First-principles data

r2SCAN+rVV10 predicts that BaCaMgBi2 in Cmc21 (at 600 K) has a frequency ω at which the normalized cumulative κL reaches 50% of 34 cm⁻¹ and a frequency ω at which the normalized cumulative κL reaches 90% of 78 cm⁻¹.

r2SCAN+rVV10 predicts that Ba2AgP2 in C2/m, No. 12 has a Pugh ratio (K/G) of 1.81, a longitudinal wave speed cL of 4.12 km/s, a shear-wave speed cs of 2.33 km/s, a Debye velocity of 2.59 km/s, a Debye temperature θD of 255 K and a theoretical minimum κL of 0.54 W/(m·K).

r²SCAN gives the (110) facet of oldhamite (CaS) (terminated by CaS over CaS) an E − E_VBM of occupied surface states of 0.49 eV and an isotropic surface stress f (tensile positive) of 0.6 N/m.

r2SCAN+U gives K2CeTa5O15 in P4/mbm, No. 127 a formation energy of -3.27 eV per atom.